LDA predicts that NiLiMg2 (space group P4/mmm) has a lowest q = 0 optical phonon frequency ν_opt (minus sign if imaginary) of 86.65 cm-1.
r2SCAN gives Au2ScSr (space group Fm-3m) an interband ε2 at 3 eV of 7.6 and an interband ε2 at 5 eV of 7.1.
HSE06+D3 predicts that LaHAt2 (space group R3m) has a crystal density of 7.276 g/cm^3, a mean nearest-neighbour distance of 2.897 Å, a cell parameter a of 4.253 Å, a c of 24.48 Å and a mean distance d_avg of the 3 nearest atoms from the H site of 2.455 Å.
r2SCAN predicts that PdSmSb (space group P6_3/mmc) has a stiffness matrix element C11 of 171 GPa, a stiffness matrix element C12 of 109 GPa, a stiffness matrix element C13 of 55.2 GPa, a stiffness matrix element C33 of 105 GPa and a stiffness matrix element C44 of 35.5 GPa.
r2SCAN gives BaPd4SnP2 (space group P4/mmm) an EFG Vzz (P) of -2.21 ×10²¹ V/m² and an EFG asymmetry (P) of 0.00.
r2SCAN predicts that Zn2Ca2BaGe2 (space group R-3m) has a G-modulus of 25.0 GPa, an elastic modulus (E) of 62.0 GPa, a transverse contraction ratio of 0.24, a crystal density of 4.68 g/cm^3, a bulk modulus (K) of 39.2 GPa and a universal anisotropy index (5G_V/GR + KV/KR − 6) of 1.8.
r2SCAN gives IrNi3Zr4 (space group Pmm2) a plasma frequency ωp of 3.27 eV, a Fermi velocity vF (rms) of 3.20 ×10⁵ m/s, a ρ0 × λ of 16.6 ×10⁻¹⁶ Ω m², an ωp,min of 2.95 eV, a maximum plasma frequency of 3.44 eV and a ρλ along the most favorable axis of 14.7 ×10⁻¹⁶ Ω m².
M06 predicts that akimotoite (magnesium metasilicate) (uniaxial strain ∥ [1-100]: +1.5%, transverse dimensions constant) has a calculated E_gap of 8.9 eV. In the lab, unstrained MgSiO3 (enstatite, Pbca) shows a band gap of 8.8 eV (300 K, normal-incidence specular reflectance).
r2SCAN gives half-Heusler BiCoHf (remark: signs depend on the cell's orientation) an electronic part of the linear electro-optic coefficient r41 of 1.64 pm/V.
r2SCAN gives PtRhSr (space group Imma) a real relative permittivity (n² − k²) at 633 nm of -10 and an imaginary part of the dielectric constant at a wavelength of 633 nm of 19.
r2SCAN predicts that Au2Hf (space group I4/mmm) has a heat of formation of -0.6 eV/atom.
r2SCAN+U and HSE06 gives MoLa3O7 (space group P2_12_12_1) (remark: signs depend on the cell's orientation) a piezoelectric constant d14 of 0.9 pC/N, a piezoelectric constant d25 of -2.9 pC/N and a piezoelectric constant d36 of 3.5 pC/N.